Calculated properties

trigonal Sr3Ga3SbSi2O14 (P321, #150) by r2SCAN meta-GGA → volume of the unit cell (23 atoms) 302.7 Å³
triclinic Ba4EuTi2N6 (P-1, #2) by PBE+U → volume of the conventional unit cell (26 atoms) 512.7 Å³
Pb2SnMgTe4 (R-3m) by DFT (PBEsol) → cell volume (hexagonal axes, Z = 3) 743.6 Å³, volume per atom 30.98 Å³
orthorhombic ZrSnS4 (Imma, #74) by DFT (PBE) → unit cell volume (Z = 4) 587.3 Å³